[hybrid DFT (HSE06)] Pb2ZrTiO6 [R3]: conventional cell volume (hexagonal axes, 30 atoms) = 571.2 Å³, volume per atom = 19.04 Å³
[PET-OMat-S+D3(BJ) (machine-learned potential)] cuprite Cu2O: cell volume = 75.94 Å³, number of formula units Z = 2
[PBE0] CdZnSi2As4 [I-4]: cell volume = 364.4 Å³, number of formula units Z = 2
[PET-MAD-S 1.6 (machine-learned potential)] Ra2LaSbO6 [R-3]: cell volume V (hexagonal axes, Z = 3) = 504.3 Å³